Simulation summary

Ir2RhAl3 [Cmmm, #65]; HSE06; cell volume V: 158.6 Å³; number of formula units Z: 2
willemite-II Si3N4; vdW-DF-cx; volume of the unit cell (Z = 4): 273.4 Å³
ordered Sr0.5Ca0.5O2 [C2/m, #12]; r²SCAN; volume of the conventional unit cell: 155.5 Å³; number of atoms in the cell: 12
Ta3Te4 [P63/m]; r²SCAN; cell volume (14 atoms): 366.9 Å³
ordered Hf0.5Zr0.5S2 [I-4m2, #119]; LAK; volume of the conventional unit cell: 297.4 Å³; number of atoms in the cell: 12
Al6MoO12 [R-3, #148]; PET-OMat-S (machine-learned potential); unit cell volume (hexagonal axes): 529.1 Å³; number of atoms in the cell: 57
Co5B2 [Cmmm, #65]; r²SCAN (remark: doubtful: it relaxed to a cell whose proportions differ from the given one's by over 8%); cell volume V (Z = 2): 129.2 Å³; volume per atom: 9.230 Å³
Sc2Zr [C2/m, #12]; r²SCAN; volume of the unit cell (12 atoms): 291.0 Å³; volume per atom: 24.25 Å³
PtSeO4 [Cmcm, #63]; PBE0-1/3; volume of the unit cell: 281.5 Å³; number of atoms in the cell: 24
Bi2Ir2O7 pyrochlore; r²SCAN; cell volume (88 atoms): 1104 Å³
Ti2Mo2C3 [C2/m, #12]; r²SCAN; volume of the unit cell: 158.5 Å³; number of formula units Z: 2
PrFeCo4 [P-6m2, #187]; r²SCAN; unit cell volume (Z = 1): 87.90 Å³
hexagonal La2O3 [P-3m1, #164]; vdW-DF-cx; conventional cell volume: 80.58 Å³; number of atoms in the cell: 5
BaPdGe3 [I4mm, #107]; MACE-MPA-0 (machine-learned potential); conventional cell volume (Z = 2): 225.0 Å³
FePdCl6 [C2]; r2SCAN+U+rVV10; cell volume (Z = 2): 447.0 Å³
Nb4Co4Si7 [I4/mmm, #139]; r²SCAN; unit cell volume (60 atoms): 771.6 Å³; volume per atom: 12.86 Å³